DFT results

According to r²SCAN, B2 YP has a unit-cell volume of 41.96 Å³, a number of formula units Z of 1 and a volume per atom of 20.98 Å³.
According to r2SCAN-L, Cs2ZnGe3S8 in P21/c (remark: it relaxed far from the starting structure) has a unit-cell volume of 1593 Å³ and a number of formula units Z of 4.